First-principles data

ottemannite Sn2S3 by PBEsol, with HSE06's band energies → relative contribution of acoustic modes to the resistivity of holes, to the nearest 5% 5 %, momentum scattering time of holes 12 fs, hole mobility along the highest-mobility axis (full matrix elements) 36 cm² V⁻¹ s⁻¹, magnitude of the Seebeck coefficient at a hole concentration of 10¹⁸ cm⁻³ in that model 490 μV K⁻¹, hole density-of-states effective mass (HSE06 bands) 1.50 mₑ, weighted hole mobility μ(m*_DOS/m_e)^(3/2) 42 cm² V⁻¹ s⁻¹